First-principles data

Mo3Os/InAlP2(001) by r²SCAN → interfacial energy σ 0.82 J/m2
La4Pt3Ag in Pmm2 by r²SCAN → calculated band gap including spin-orbit coupling 0.00 eV
potassium sodium nickel fluoride (K3Na3NiF8) in R-3m by r2SCAN+U → Js 0.10 T
high-temperature clinoenstatite (MgO3Si), silicon vacancy defect by r2SCAN with HSE06 band edges (remark: further charges may be stable) → (2+/+) defect level above the top of the valence band 0.67 eV, (2+/+) defect level below the bottom of the conduction band 5.92 eV, (+/0) defect level above the top of the valence band 1.50 eV, (+/0) defect level below the bottom of the conduction band 5.08 eV, (3−/4−) defect level above the top of the valence band 3.97 eV, (3−/4−) defect level below the bottom of the conduction band 2.61 eV
hafnium telluride (Hf5Te4) in I4/m, for T = 600 K by r²SCAN (remark: metallic, and in good metals electrons carry most of the heat; by PBEsol, their part is 12 W/(m K) at 300 K; the lattice part leaves out scattering by electrons, so may be too high) → a-axis phonon thermal conductivity κph 1.5 W/m·K, lattice thermal conductivity κl in the b direction 1.5 W/m·K, c-axis lattice thermal conductivity 2.3 W/m·K
ytterbium platinum silicide (YbPtSi) in Pnma by r²SCAN → stiffness coefficient c44 72.1 GPa, stiffness coefficient c55 46.6 GPa, stiffness coefficient c66 41.0 GPa
Ca2PdPt4Sn3 intermetallic in P-4m2 by r²SCAN → calcium electric field gradient (Vzz) 3.10 ×10²¹ V/m², Ca quadrupolar asymmetry parameter ηQ 0.11, magnitude of CQ(Ca) 3.05 MHz, highest pure quadrupole resonance frequency of calcium 0.654 MHz, palladium electric field gradient (Vzz) -3.78 ×10²¹ V/m², Pd quadrupolar asymmetry parameter ηQ 0.00
SrSiN2 in C2/c by r²SCAN → conduction-band effective mass at 6° from the normal to the (001) plane 1.1 m0, electron effective mass perpendicular to that direction 0.49 m0